Simulation summary

Zr-Pd-Al-Bi compound Zr₂Pd₂AlBi in I4̄2d, tetragonal, holes in the valence band
functional: r²SCAN + spin-orbit coupling
remark: The undoped crystal's own electrons and holes change the coefficient by 10 μV/K or more up to 10¹⁹ per cm³ at 600 K and up to 10²⁰ at 900 K, and the second set's often at heavier doping and lower temperature too. Those values, of which some even have their sign reversed, hang on the gap, and on giving electrons and holes the same relaxation time. HSE06 gives these bands a gap of 0.68 eV
Seebeck coefficient at 300 K (doping 1e+18 per cm³): 655 μV/K
Seebeck coefficient at 300 K (doping 1e+19 per cm³): 457 μV/K
Seebeck coefficient at 300 K (doping 1e+20 per cm³): 264 μV/K
Seebeck coefficient at 300 K (doping 1e+21 per cm³): 106 μV/K

molybdenum chromium phosphide MoCrP₂ in Imm2, orthorhombic
functional: DFT-r2SCAN
states at the Fermi level per eV per atom of its element (Mo 4d): 0.71
states at the Fermi level per eV per atom of its element (Cr 3d): 0.58
states at the Fermi level per eV per atom of its element (P 3p): 0.083

strontium magnesium nickel oxide SrMg₃₀NiO₃₂ in P4/mmm, tetragonal
functional: r²SCAN+U
electron mass (along c): 22 m_e

copper silicide Cu₂Si in C2/c, monoclinic
functional: DFT-r2SCAN
shear modulus: 50.8 GPa
Young's modulus: 136 GPa
Poisson ratio: 0.34
density: 7.16 g/cm³
hydrostatic bulk modulus: 131 GPa
universal anisotropy index: 1.1

Cu₂HgSiTeS₃ in Cm, monoclinic, Te-site N, in the growth limit that most favours this defect
functional: r²SCAN with HSE06 band edges
formation energy with Fermi level in mid gap: 2.89 eV

copper manganese nitride CuMn₁₀N₈ in C2/m, monoclinic
functional: DFT-r2SCAN
largest spin moment within a sphere: 3.46 μB

monoclinic MgB₁₂C₂, for T = 300 K
functional: DFT-r2SCAN
cubic forces at classical thermal displacements percent of harmonic: 11
four phonon percent of heat carrying phonons scattering: 4
tunnelling percent of conductivity: 2

CdS in P63mc, Cl on S's site, site 2b at 1/3 2/3 0.44
functional: r²SCAN+rVV10 with HSE06 band edges
transition level above valence band (+1/0): 2.15 eV
transition level below conduction band (+1/0): 0.03 eV

Cu₆OF₁₁ in P1, triclinic
functional: DFT-r2SCAN
spin polarisation of current: -99 %

NbS contact on β-Ga₂O₃(2̄01)
functional: DFT-r2SCAN
interface energy: 0.21 J/m²

strontium molybdenum oxide Sr₃MoO₆ in P2₁/c, monoclinic, negative charge carriers (e⁻)
functional: r²SCAN + spin-orbit coupling
highest power factor over relaxation time (300 K): 12 ×10¹⁰ W/(m K² s)
highest power factor over relaxation time (600 K): 27 ×10¹⁰ W/(m K² s)
highest power factor over relaxation time (900 K): 32 ×10¹⁰ W/(m K² s)

Y₆TeSe₂S₃ in C2/m, monoclinic
functional: DFT-HSE06
computed band gap: 0.00 eV

CdAlSbSe in R3m, rhombohedral, -1% isotropic strain within the (0001) plane
functional: DFT-r2SCAN
remark: without LO-TO splitting
highest zone-center phonon frequency: 344 cm⁻¹

calcium copper platinum oxide Ca₇CuPt₂O₁₂ in C2, monoclinic
functional: DFT-r2SCAN
hole mass (along b): 3.0 m_e
hole mass (at 43° from the normal to the ab plane): 3.9 m_e
hole mass (at 43° from a): 4.8 m_e

Ta-Rh compound TaRh₂ in I4₁/amd, tetragonal
functional: DFT-r2SCAN
reflectance (450 nm): 60 %
reflectance (550 nm): 62 %
reflectance (633 nm): 62 %
reflectance (650 nm): 62 %

ordered W₀.₅Mo₀.₅Ni₂ in Pmmm, orthorhombic
functional: DFT-r2SCAN
colour CIELAB (L*): 82
colour CIELAB (a*): -1
colour CIELAB (b*): -2
colour CIELAB (C*): 2

junction between Si and SiGe (Ge fraction 0.375), strained to Si₀.₆₂₅Ge₀.₃₇₅ (110)
functional: HSE06 + spin-orbit coupling
electron barrier from the first layer into the second: 0.217 eV
hole barrier from the first layer into the second: -0.217 eV
computed first layer's gap: 1.01 eV
computed second layer's gap: 1.01 eV

Ti6RhNi5 in C2/m, (100) surface, 19.1 Å film
functional: DFT-r2SCAN
computed band gap: 0.00 eV

wolframite-type ScNbO4 in P2/c, electrons
functional: r²SCAN + spin-orbit coupling
Seebeck coefficient at 600 K (doping 1e+18 per cm³): -783 μV/K
Seebeck coefficient at 600 K (doping 1e+19 per cm³): -585 μV/K
Seebeck coefficient at 600 K (doping 1e+20 per cm³): -390 μV/K
Seebeck coefficient at 600 K (doping 1e+21 per cm³): -213 μV/K

Rb₃La(PO₄)₂ in P3̄m1, trigonal
functional: DFT-r2SCAN
nearest neighbours (P–O): 1.51 Å
nearest neighbours (La–O): 2.39 Å
nearest neighbours (Rb–O): 2.69 Å

strontium bismuth telluride Sr₄Bi₂Te in I4̄2d, tetragonal
functional: QSGW with the vertex
band gap by QSGW with the vertex: 1.91 eV
least direct gap by QSGW with the vertex: 1.91 eV

huntite-type terbium ferroborate (101̄1) surface, top layer 2 O, then Fe and, on the other side, top layer O, then O and B
functional: r²SCAN+U
mean surface energy: 0.87 J/m²
filled surface states above valence top: 0.84 eV
mean tensile surface stress averaged over directions: 2.3 N/m

bøgvadite (Na₂Ba₂SrAl₄F₂₀)
functional: DFT-r2SCAN
formation energy: -3.91 eV per atom

holmium vanadate (HoVO₄) in I4₁/amd, tetragonal, (110) facet, 5.0 Å thick
functional: DFT-r2SCAN
remark: doubtful: the reference from which the result counts may be unsound
surface energy: 0.46 J/m²